First-principles data

## a-Si-B-O (cation ratio Si:B = 94:6)
r2SCAN+rVV10 results
remark: a learned potential made the glass
mass per unit volume: 2.21 g/cm³

## Ag2Rb2SeTe (No. 187), -3% biaxial strain in the (10-10) plane, other dimensions held
vdW-DF3-opt2 results
frequency of the lowest Γ-point optical mode (negative values denote imaginary frequencies): 42.45 cm^-1

## I4/mcm Mo2B(101) on F-43m ZnS(110)
r2SCAN+rVV10 results
remark: this method failed a lab check: work of separation
work of separation: 2.13 J/m²

## BOTi3 (No. 63)
r2SCAN meta-GGA results
theoretical density: 4.94 g/cm³
formation energy ΔE_cp relative to the most competing phases: 18 meV/atom
cohesive energy of the solid: 6.15 eV per atom
density of states at the Fermi level: 0.62 per eV per atom

## In3CrF6 (Fm-3m)
r2SCAN+U results
largest local spin moment inside an integration sphere: 2.43 μB

## Cl6Li2Rh (No. 14)
HSE06 hybrid DFT results
maximum absolute local magnetic moment on Rh (atomic-sphere integration): 0.61 μB

## AsMnO6Zn (No. 163)
r2SCAN+U results
average Zn Bader charge: 1.47 e
average Mn Bader charge: 2.03 e
average As Bader charge: 2.89 e
average O Bader charge: -1.07 e

## Ba3Ga2N4 (No. 52), at 600 K
r2SCAN meta-GGA results
κ_L along a in a single 100 nm grain: 0.93 W m⁻¹ K⁻¹
lattice contribution to the thermal conductivity along b within one grain of size 100 nm: 1.8 W m⁻¹ K⁻¹
lattice thermal conductivity along the c axis within a single 100 nm grain: 0.82 W m⁻¹ K⁻¹

## P63/mcm Ti5Si3(10-10) on F-43m AlSb(110)
r2SCAN+rVV10 results
d_min (film–substrate): 2.47 Å
dipole-induced potential shift at the interface: -0.89 eV

## HfS7Sn3Te (No. 6)
rev-vdW-DF2 results
atomic volume: 24.3 Å³ per atom

## MnO(100) on top of BP(100)
r2SCAN+rVV10 with HSE06 band edges results
VBM of MnO relative to BP: -1.51 eV
CBM of MnO relative to BP: -0.45 eV

## CH8BLiN2O (No. 15)
r2SCAN+rVV10 results
energy above the hull (EAH): 270 meV/atom
cohesive energy of the solid: 3.84 eV per atom
theoretical density: 1.14 g/cm³

## C6NbSi4Ti (No. 25)
HSE06 hybrid DFT results
DOS near E_F (about ±0.4 eV): 0.146 states/eV per atom

## NaTaTe2 (No. 194)
r2SCAN+rVV10 results
bulk modulus: 55 GPa

## Ba2PbSbAs (P21/m)
r2SCAN+rVV10 results
electric field gradient V_zz at Pb: -18.1 ×10²¹ V/m²
Pb quadrupolar asymmetry parameter η_Q: 0.49
electric field gradient V_zz at Sb: -32.7 ×10²¹ V/m²
Sb quadrupolar asymmetry parameter η_Q: 0.49
absolute value of the nuclear quadrupole coupling constant of antimony: 429 MHz
highest NQR transition frequency for Sb: 123 MHz

## PrRhC2 (Amm2)
r2SCAN with spin–orbit coupling results
remark: The undoped crystal's own electrons and holes change the coefficient by 10 μV/K or more up to 10²¹ per cm³ at 300 K, up to 10²¹ at 600 K and up to 10²¹ at 900 K, and the second set's often at heavier doping and lower temperature too. Those values, of which some even have their sign reversed, hang on the overlap, and on giving electrons and holes the same relaxation time. r2SCAN can close a real gap
σ_c/τ (undoped, 300 K): 86 ×10¹⁸ per Ω m s
σ_c/τ (undoped, 600 K): 87 ×10¹⁸ per Ω m s
σ_c/τ (undoped, 900 K): 90 ×10¹⁸ per Ω m s